Computed values

DFT (r2SCAN) predicts that the hafnium zirconium nitride HfZr5N4 (No. 12) has a conventional cell volume of 289.4 Å³ and a number of formula units Z of 2.
DFT (r2SCAN) gives Ba2Pt4Zn3Sn intermetallic (No. 115) a conventional cell volume of 215.3 Å³ and a number of formula units Z of 1.
revPBE predicts that the tantalum oxide Ta2O5 (No. 65) has a conventional cell volume (Z = 2) of 199.9 Å³.
DFT (r2SCAN) predicts that PtPdGeSi (P21/m) has a conventional cell volume (8 atoms) of 125.3 Å³.